Calculated properties

crystal; space group; method; ΔEf [eV atom⁻¹]
orthorhombic vanadium titanium carbide V3TiC4; Cmmm, no. 65; MACE-MPA-0 (machine-learned potential); -0.59